First-principles data

Ca₄MnO₅ [I4/m] by hybrid DFT (HSE06) → cell volume (Z = 2) 263.8 Å³
Mo₉Ge [I4₁/a] by DFT (r2SCAN) → volume of the unit cell (Z = 4) 618.8 Å³
Hf₃Se₃S₂Te [P1] by rVV10 → unit cell volume 235.1 Å³, number of atoms in the cell 9, volume per atom 26.12 Å³
CrNi₄ [I4/m] by MACE-MPA-0 (machine-learned potential) → conventional cell volume (10 atoms) 110.8 Å³
Ga₃AlS₆ [R3] by DFT (r2SCAN) → volume of the conventional unit cell (hexagonal axes) 537.9 Å³, number of formula units Z 3
Mo₃N₄ [P2₁/c] by DFT (r2SCAN) → volume of the conventional unit cell 151.8 Å³, number of formula units Z 2
C49 HfSi2 [Cmcm] by r2SCAN+SOC → unit cell volume (12 atoms) 193.9 Å³
K₃Cu₈S₆ [C2/m] by DFT (r2SCAN) → unit cell volume (34 atoms) 622.5 Å³